Computed values

V$_3$Cr$_2$Se$_6$ [R$\bar{3}$] was studied in DFT-r2SCAN, where its net moment equals 0.00 μB/atom.
WC-type molybdenum mononitride was studied in DFT-PBEsol, where its density of states within about 0.2 eV of the Fermi level equals 0.552 states/eV per atom and its mean Fermi velocity equals 6.183 10⁵ m/s.
defect chalcopyrite mercury gallium sulfide was studied in DFT-PBEsol, where its calculated smallest direct gap equals 1.621 eV. Experiment gives HgGa2S4 (I-4) a smallest direct gap of 2.84 eV.
Within DFT (LDA), an isolated sheet of Sn$_2$SSe [Amm2] (1L) is found to have a cleavage energy of 0.43 J/m2.
Within DFT-r2SCAN, ZnAg$_2$Mg [Fm$\bar{3}$m] is found to have a net moment of 0.00 μB/atom.
LaPS4 [I41/acd] was studied in r2SCAN+rVV10, where its net moment equals 0.00 μB/atom.
AlGeTe$_3$ [R$\bar{3}$] was studied in r2SCAN with spin-orbit coupling, where its spin splitting at the valence edge in r2SCAN equals 0.000 meV, its Rashba coefficient of the valence edge in r2SCAN equals 0.00 eV Å, its spin splitting at the conduction edge in r2SCAN equals 0.000 meV, its Rashba coefficient of the conduction edge in r2SCAN equals 0.00 eV Å and its valley splitting of the valence edge in r2SCAN equals 0.000 meV.
Within DFT-r2SCAN, SrZn2O3 [Immm] is found to have a volume of 12.3 Å³/atom.